DFT results

Crystal & Symmetry & Functional & Result \\
\hline
hexagonal VRu$_{2}$B (vanadium ruthenium boride) & P6$_{3}$/mmc, no. 194 & DFT-r2SCAN & unit-cell volume (8 atoms) 96.64 Å³ \\
monoclinic TiPt$_{2}$SSe$_{5}$ & Cm, no. 8 & rev-vdW-DF2 & unit-cell volume 380.6 Å³; number of formula units Z 2 \\
triclinic Hg$_{6}$S$_{2}$TeSe$_{3}$ & P1, no. 1 & Stillinger-Weber (force field) & unit-cell volume (12 atoms) 335.0 Å³ \\
orthorhombic Ti$_{2}$SiGe & Cmmm, no. 65 & rSCAN & unit-cell volume (8 atoms) 121.7 Å³; volume per atom 15.22 Å³ \\
rhombohedral Mg$_{2}$Zn$_{3}$STe$_{4}$ & R3m, no. 160 & DFT-r2SCAN & unit-cell volume (hexagonal axes, 30 atoms) 847.9 Å³ \\
orthorhombic SiH$_{2}$Br$_{2}$ & Cmc2$_{1}$, no. 36 & r2SCAN+D4 & unit-cell volume 521.0 Å³; number of formula units Z 4; volume per atom 26.05 Å³ \\
antiperovskite Sc$_{3}$AlC & - & DFT-r2SCAN & unit-cell volume (5 atoms) 91.71 Å³; volume per atom 18.34 Å³ \\
rhombohedral CoRh$_{4}$Si$_{2}$ (cobalt rhodium silicide) & R$\bar{3}$m, no. 166 & DFT-r2SCAN & unit-cell volume (hexagonal axes, 21 atoms) 283.9 Å³ \\
hexagonal NbMoS$_{4}$ (niobium molybdenum sulfide) & P$\bar{6}$m2, no. 187 & rev-vdW-DF2 & unit-cell volume 111.7 Å³; number of atoms in the cell 6; volume per atom 18.61 Å³ \\
BiTe & R-3m & DFT-r2SCAN & unit-cell volume (hexagonal axes) 1079 Å³; number of atoms in the cell 30 \\
Ba3HfSiSe7 & P63 & r2SCAN+rVV10 & unit-cell volume (Z = 2) 741.1 Å³ \\
YScIn2N4 & P2/m & DFT (LDA) & unit-cell volume (8 atoms) 98.85 Å³ \\
tetragonal MgCd$_{2}$S$_{3}$ (magnesium cadmium sulfide) & I$\bar{4}$m2, no. 119 & PET-OMAD-S (machine-learned potential) & unit-cell volume (Z = 2) 287.6 Å³ \\
orthorhombic intermetallic Ti$_{7}$Al$_{13}$ & Pmmm, no. 47 & DFT-r2SCAN & unit-cell volume 632.0 Å³; number of formula units Z 2; volume per atom 15.80 Å³ \\
monoclinic CrAs$_{2}$ (chromium arsenide) & C2/m, no. 12 & HSEsol & unit-cell volume 171.1 Å³; number of atoms in the cell 12 \\
monoclinic Ba$_{2}$Cu$_{2}$ThSe$_{5}$ (barium copper thorium selenide) & C2/m, no. 12 & r2SCAN+rVV10 & unit-cell volume 525.8 Å³; number of formula units Z 2 \\
BiSbWO6 & Cm & PET-OMAD-S (machine-learned potential) & unit-cell volume (36 atoms) 486.9 Å³ \\
tetragonal Ba$_{4}$SnS$_{5}$ (barium tin sulfide) & I4/m, no. 87 & r2SCAN+rVV10 & unit-cell volume 621.4 Å³; number of formula units Z 2 \\
orthorhombic intermetallic Pd$_{6}$AgAl$_{2}$ & Fmmm, no. 69 & DFT-HSE06 & unit-cell volume (Z = 4) 535.2 Å³ \\
monoclinic NaMoO$_{3}$F & Pc, no. 7 & DFT-HSE06 & unit-cell volume 160.3 Å³; number of formula units Z 2 \\
tetragonal intermetallic Ti$_{2}$PtZn & I4/mmm, no. 139 & DFT-r2SCAN & unit-cell volume 123.0 Å³; number of formula units Z 2 \\
monoclinic ZnSi$_{2}$PN$_{5}$ & P2$_{1}$, no. 4 & DFT-r2SCAN & unit-cell volume (36 atoms) 384.5 Å³; volume per atom 10.68 Å³ \\
trigonal AlWCO & P3m1, no. 156 & DFT-r2SCAN & unit-cell volume (4 atoms) 46.54 Å³ \\
SnZnSe2 & P-6m2 & rev-vdW-DF2 & unit-cell volume (8 atoms) 245.0 Å³ \\
orthorhombic Cs$_{4}$Br$_{2}$IClF$_{4}$ & Amm2, no. 38 & DFT-r2SCAN & unit-cell volume 755.6 Å³; number of atoms in the cell 24 \\
monoclinic In$_{4}$SiO$_{8}$ & C2/m, no. 12 & DFT-r2SCAN & unit-cell volume 338.4 Å³; number of formula units Z 2 \\
monoclinic In$_{2}$As$_{3}$Al$_{3}$N$_{8}$ & Pm, no. 6 & DFT-PBE & unit-cell volume (Z = 1) 214.1 Å³ \\
LiHgAs3O6 & R3 & MACE-MPA-0 (machine-learned potential) & unit-cell volume (hexagonal axes, Z = 3) 650.5 Å³; volume per atom 19.71 Å³ \\
tetragonal CaCdO$_{2}$ (calcium cadmium oxide) & P4/mmm, no. 123 & DFT-r2SCAN & unit-cell volume (4 atoms) 53.40 Å³; volume per atom 13.35 Å³ \\
rhombohedral MgGa$_{2}$O$_{4}$ (magnesium gallium oxide) & R3m, no. 160 & SevenNet-0 (machine-learned potential) & unit-cell volume (hexagonal axes, Z = 6) 448.5 Å³ \\
tetragonal BaAc$_{2}$P$_{2}$ (barium actinium phosphide) & P4/nmm, no. 129 & DFT-PBE & unit-cell volume (Z = 4) 759.4 Å³ \\
CuTl2P & R3m & optB86b-vdW & unit-cell volume (hexagonal axes) 292.3 Å³; number of atoms in the cell 12 \\